Computed values

formula; symmetry; case; theory; remark; result
HfZr5S6; P-62m, #189; -; DFT (PBEsol); -; mean atomic volume 19 Å3/atom
Hf2MoO6; P-1, #2; -; r²SCAN+U and HSE06; -; "optical dielectric constant 5.36; ε_ion 14.7; refractive index 2.32; linear birefringence 0.352; sub-bandgap reflectance 0.157; electronic polarisability 14.2 Å³ per formula unit"
quartz (SiO2); P3_221, #154; As on the Si site adjacent to Hf on the Si site; r2SCAN meta-GGA; "As_Si–Hf_Si(-1) has rearranged away from the named sites; the host may rearrange around As_Si–Hf_Si(-1)"; metastable (0/-1) acceptor level above the valence band 2.69 eV
Pd3Ni3Ag2AuSn6; R3, #146; +2% biaxial strain in the (10-10) plane; DFT (PBEsol); -; "electronic density of states near the Fermi level (within about 0.4 eV) 0.361 states/eV per atom; elastic strain energy 7.698 meV per atom; mean in-plane stress σ∥ (positive = tensile) 3.326 GPa"